First-principles data

1. MgNi2Si in Pnma: r²SCAN hyperbolic window width 0.00 eV, absorptive part ε_2 of the interband dielectric function averaged from 800 to 2500 nm 41
2. Y6Te2Se in C2/m, No. 12: r²SCAN+rVV10 hyperbolic window width 0.00 eV, absorptive part ε_2 of the interband dielectric function averaged from 800 to 2500 nm 27